r2SCAN meta-GGA run on Y3ZnSn2 intermetallic [Pnma] finished: number of electrons in occupied 4d states per Y atom = 2.1, DOS-weighted average of E − EF over occupied Y 4d states = -1.81 eV, number of electrons in occupied 3d states per Zn atom = 9.9, DOS-weighted average of E − EF over occupied Zn 3d states = -7.68 eV, number of electrons in occupied 5s states per Sn atom = 1.4, DOS-weighted average of E − EF over occupied Sn 5s states = -7.76 eV
r2SCAN meta-GGA run on C2NO2Sc6 [C2/m] finished: formation energy from the elements = -1.97 eV per atom